DFT results

- LaYZn2As2O2 (space group P4mm, No. 99), at a temperature of 300 K: r²SCAN lattice thermal conductivity along the a axis within a single 100 nm grain 4.7 W/(m K), lattice thermal conductivity along the b axis within a single 100 nm grain 4.7 W/(m K), single-grain lattice thermal conductivity κl (c axis, 100 nm grain) 1.2 W/(m K)
- RbSnP (space group P63mc): a model fitted to full electron-phonon transport (PBEsol, on bands fitted to HSE06's, with spin-orbit coupling) p-type PF_max (averaged over directions, model fitted to full electron-phonon matrix elements) 9.8 μW/(cm K²)
- C30H22Cl4CuN8O4 (space group P-1, No. 2): r²SCAN+rVV10 valence band edge splitting ΔEv between spin channels 0.06 eV, conduction band edge splitting ΔEc between spin channels 0.46 eV
- Sr2NpPuO6 (space group P21/c): r²SCAN cell volume per atom 15.8 A^3/atom
- Na3Cr2SbS6 (space group C2/m, No. 12): HSE06 calculated bandgap 1.30 eV
- Zr6CrBi2 (space group P-62m, No. 189): r²SCAN on-site magnetic moment m_Cr 2.72 μ_B
- ZnS (space group P3m1, No. 156), mobile holes (h⁺): HSE06 + spin-orbit coupling Seebeck coefficient at 600 K and a carrier concentration of 1e+21 cm⁻³ 109 uV/K
- CsRuInH6 (space group P312, No. 149): r²SCAN bulk modulus K 40 GPa
- zircon LuVO4: r²SCAN r2SCAN Boltzmann-transport lattice thermal conductivity κl along the best-conducting direction at 300 K 7.77 W/(m K)
- Y2V2O7 (space group Fd-3m, No. 227): HSE06 calculated minimum direct band gap 2.28 eV
- Ag2HgSiS4 (space group Pmn21, No. 31), Ag-site vacancy: HSE06 (remark: further charges may be stable) ε(+1/−1) − Ev 0.10 eV, Ec − ε(+1/−1) 1.56 eV
- Sr2GeSe4 (space group P21/m, No. 11): r²SCAN+rVV10 average Bader charge of Sr 1.54 e, average Bader charge of Ge 1.03 e, average Bader charge of Se -1.03 e